NaAuTe in P63/mmc | GGA-PBE | unit cell volume: 166.7 Å³ | number of formula units Z: 2
melilite-type ZnCa2Ge2O7 | GGA-PBEsol | cell volume V (24 atoms): 327.3 Å³
graphite (carbon) in P63/mmc | DFT-LDA | conventional cell volume (4 atoms): 34.17 Å³
AlB2-type chromium diboride | r²SCAN+rVV10 (remark: doubtful) | unit cell volume: 23.52 Å³ | number of atoms in the cell: 3 | volume per atom: 7.840 Å³
Sn3HgCs2Se8 in P212121 | LAK | volume of the unit cell (56 atoms): 2040 Å³ | volume per atom: 36.42 Å³
Hg5TeSe4 in I-4 | r²SCAN | conventional cell volume: 613.0 Å³ | number of formula units Z: 2
LaAuO3 in Pm-3m | GGA-PBEsol | conventional cell volume: 69.06 Å³ | number of atoms in the cell: 5 | volume per atom: 13.81 Å³
CoMn3Pr2Ge4 in P-4m2 | GGA-PBE | volume of the conventional unit cell: 176.9 Å³ | number of formula units Z: 1
rock-salt tin monophosphide in Fm-3m | GGA-PBE | unit cell volume (8 atoms): 174.6 Å³ | volume per atom: 21.82 Å³
fcc magnesium metal | r²SCAN+rVV10 | cell volume: 90.48 Å³ | number of atoms in the cell: 4
BiPbK in P63mc | GGA-PBEsol | unit cell volume: 234.2 Å³ | number of formula units Z: 2
CuAu-ordered Ga2AsP | GGA-PBE | unit cell volume: 90.38 Å³ | number of formula units Z: 1
Al4NiRh2 in R-3m | r²SCAN | unit cell volume (hexagonal axes): 297.1 Å³ | number of atoms in the cell: 21
Cu2Rh5 in Immm | PET-OMAD-S (machine-learned potential) | unit cell volume (Z = 2): 181.5 Å³ | volume per atom: 12.96 Å³
Ba3MoO6 in R-3 | HSE | volume of the conventional unit cell (hexagonal axes, 60 atoms): 1094 Å³ | volume per atom: 18.23 Å³
Ti3InN5 in P-1 | r²SCAN | cell volume: 1151 Å³ | number of formula units Z: 8
In2PBi in P3m1 | HISS | unit cell volume: 371.0 Å³ | number of formula units Z: 3
Mn6ZnGeN2 in P4/mmm | r²SCAN | unit cell volume (Z = 1): 126.3 Å³ | volume per atom: 12.63 Å³
bismuth monochloride (BiCl) in C2/m | r²SCAN+D4 | unit cell volume (16 atoms): 511.7 Å³
AlRu3Ta2 in Cmmm | HSE | cell volume V (12 atoms): 177.2 Å³ | volume per atom: 14.77 Å³
Au2Ge in P63/mmc | PET-OMat-S (machine-learned potential) | volume of the unit cell (Z = 2): 110.8 Å³
AgCu in P63/mmc | SCAN | conventional cell volume: 64.97 Å³ | number of formula units Z: 2
Ga3NiHf2 in R-3m | GGA-PBEsol | unit cell volume (hexagonal axes, 18 atoms): 278.4 Å³ | volume per atom: 15.47 Å³
ZnFe4B4 in Immm | r²SCAN | unit cell volume: 156.8 Å³ | number of formula units Z: 2